{"compound": "ML ZrNCl on a Sc(0001) electrode", "method": "r2SCAN+rVV10", "remark": "the sheet didn't stay whole", "work per unit area to rigidly separate the interface [J/m2]": 1.93, "interface distance d [Å]": 2.30, "WF of the contact [eV]": 3.68, "change in E_vac after adding the 2D layer [eV]": 0.602}
{"compound": "Ba3CaSn2O6", "space_group": "P-3m1", "method": "r2SCAN meta-GGA", "formation energy relative to the convex hull [meV atom⁻¹]": 0.0, "atomization energy per atom [eV/atom]": 5.18, "ρ_calc [g/cm^3]": 5.70, "energy of formation including the spin-orbit interaction [eV/atom]": -2.536}
{"compound": "Ti3TaNb4", "space_group": "Immm", "method": "r2SCAN meta-GGA", "formation energy [eV/atom]": 0.0}
{"compound": "AlVO4", "space_group": "P-1", "method": "HSE06 hybrid DFT", "remark": "with a line 89% as strong at 700 cm⁻¹", "wavenumber of the most intense infrared band calculated with HSE06 [cm⁻¹]": 731}
{"compound": "Sr3Zn8In3", "space_group": "Immm", "method": "r2SCAN meta-GGA", "elastic tensor component C11 [GPa]": 98.7, "elastic tensor component C12 [GPa]": 45.0, "elastic tensor component C13 [GPa]": 15.4, "elastic tensor component C22 [GPa]": 66.4, "elastic tensor component C23 [GPa]": 35.7, "elastic tensor component C33 [GPa]": 94.7}
{"compound": "C10H18CaO5", "space_group": "P-1", "system": "mobile electrons", "method": "HSE06+SOC", "remark": "The electrons are so heavy that they may hop rather than move in bands, which the calculation assumes", "thermoelectric power (TEP) at 600 K with doping of 1e+18 per cubic centimetre [μV K⁻¹]": -742, "thermoelectric power (TEP) at 600 K with doping of 1e+19 per cubic centimetre [μV K⁻¹]": -544, "thermoelectric power (TEP) at 600 K with doping of 1e+20 per cubic centimetre [μV K⁻¹]": -346, "thermoelectric power (TEP) at 600 K with doping of 1e+21 per cubic centimetre [μV K⁻¹]": -148}
{"compound": "C14H18BrClN2", "space_group": "P-1", "method": "r2SCAN+rVV10", "formation energy relative to the convex hull [meV atom⁻¹]": 244, "atomization energy per atom [eV/atom]": 4.57, "ρ_calc [g/cm^3]": 1.59}
{"compound": "K2PbCr2O8", "space_group": "R-3m", "system": "mobile electrons", "method": "r2SCAN+SOC", "thermoelectric power (TEP) at 300 K with doping of 1e+18 per cubic centimetre [μV K⁻¹]": -614, "thermoelectric power (TEP) at 300 K with doping of 1e+19 per cubic centimetre [μV K⁻¹]": -415, "thermoelectric power (TEP) at 300 K with doping of 1e+20 per cubic centimetre [μV K⁻¹]": -218, "thermoelectric power (TEP) at 300 K with doping of 1e+21 per cubic centimetre [μV K⁻¹]": -48}
{"compound": "Ge3C", "space_group": "P3m1", "system": "-1.6% biaxial strain in the (10-10) plane", "method": "HSE06 hybrid DFT", "density of electronic states g(E) within roughly 0.2 eV on either side of the Fermi level [states/eV per atom]": 0.095}
{"compound": "Mo4Ru", "space_group": "R-3m", "system": "(01-12) surface plane", "method": "r2SCAN meta-GGA", "work function φ [eV]": 4.0}
{"compound": "Ag2HgGeTe2S2", "space_group": "C2", "method": "r2SCAN+rVV10 and r2SCAN", "elastic tensor component C44 [GPa]": 18.7, "elastic tensor component C55 [GPa]": 12.1, "elastic tensor component C66 [GPa]": 19.2, "elastic tensor component C15 [GPa]": -5.0, "elastic tensor component C25 [GPa]": 0.7, "elastic tensor component C35 [GPa]": 5.6}
{"compound": "Zr2CuAl3", "space_group": "R-3m", "method": "r2SCAN meta-GGA", "DOS(E_F) [per eV per atom]": 0.52}
{"compound": "Ba3Gd2O7", "space_group": "I4/mmm", "system": "(105) surface, ending in half a plane of Ba over BaGd2O2", "method": "r2SCAN meta-GGA", "work function φ [eV]": 3.2}
{"compound": "BaFeO4", "space_group": "Pnma", "method": "r2SCAN+U", "main component V_zz of the EFG tensor at Ba [×10²¹ V/m²]": -7.35, "EFG asymmetry (Ba)": 0.74, "magnitude of the Ba quadrupole coupling constant [MHz]": 42.0, "Ba NQR frequency ν_NQR (highest line) [MHz]": 22.8, "main component V_zz of the EFG tensor at Fe [×10²¹ V/m²]": 0.87, "EFG asymmetry (Fe)": 0.06}
{"compound": "La2ZnSb4", "space_group": "P-4m2", "method": "r2SCAN meta-GGA", "calculated E_gap [eV]": 0.0}
{"compound": "TiNi3Pt4", "space_group": "I4/mmm", "method": "r2SCAN meta-GGA", "L* (CIELAB colour)": 83, "CIELAB a*": 1, "CIE 1976 b* coordinate": -3, "C*": 3}
{"compound": "YCuGa4", "space_group": "Cmcm", "method": "r2SCAN meta-GGA", "modulus of rigidity (G) [GPa]": 34.3, "Young's modulus E [GPa]": 90.7, "Poisson ratio": 0.32, "ρ_calc [g/cm^3]": 6.86, "B [GPa]": 86.1, "Ranganathan–Ostoja-Starzewski anisotropy index": 1.0}
{"compound": "ZrNiAl", "space_group": "P-62m", "method": "r2SCAN meta-GGA", "mean Bader atomic volume of zirconium [Å3]": 14.3, "mean Bader atomic volume of nickel [Å3]": 22.0, "mean Bader atomic volume of aluminum [Å3]": 11.1}
{"compound": "LaNiPuO6", "space_group": "P-31c", "method": "HSE06 hybrid DFT", "calculated E_g^dir [eV]": 2.71}
{"compound": "CsHgNpS3", "space_group": "Cmcm", "method": "r2SCAN+rVV10", "effective hole mass along the crystallographic c axis [m0]": 0.77, "a-axis hole effective mass [m0]": 0.85, "effective hole mass parallel to b [m0]": 40}
{"compound": "SrZrPd2", "space_group": "P4/mmm", "system": "-1.5% biaxial strain in the (001) plane, other dimensions held", "method": "r2SCAN meta-GGA", "minimum optical phonon frequency ω_min at the Γ point (imaginary modes negative) [cm⁻¹]": 67.55}
{"compound": "Ni2Pd", "space_group": "I4/mmm", "method": "r2SCAN meta-GGA", "L* (CIELAB colour)": 87, "CIELAB a*": 2, "CIE 1976 b* coordinate": 6, "C*": 6}
{"compound": "Gd2SiO5", "space_group": "C2/c", "system": "(001) surface plane, Gd-terminated, with O beneath, from the bulk band edges", "method": "HSE06 hybrid DFT", "surface IP [eV]": 6.3}
{"compound": "Rb3CaF6", "space_group": "P-1", "method": "r2SCAN meta-GGA", "formation energy [eV/atom]": -3.0}